Simulation summary

With r²SCAN+rVV10, we obtain for the 119Sn Mössbauer effect in orthorhombic SnOF₂ (space group #29) a Sn IS vs. CaSnO₃ or SnO₂ of 0.00 mm/s, a Mössbauer quadrupole splitting of tin of 1.29 mm/s, an electric field gradient (EFG) V_zz at tin nuclei of -15.1 ×10²¹ V/m² and an EFG asymmetry parameter η at the Sn site of 0.46. Calculations on the 119Sn Mössbauer spectrum of Ca2Au2Sn (space group Immm) with r2SCAN meta-GGA yield a Sn IS vs. CaSnO₃ or SnO₂ of 1.89 mm/s, a Mössbauer quadrupole splitting of tin of 0.75 mm/s, an electric field gradient (EFG) V_zz at tin nuclei of -8.84 ×10²¹ V/m² and an EFG asymmetry parameter η at the Sn site of 0.33.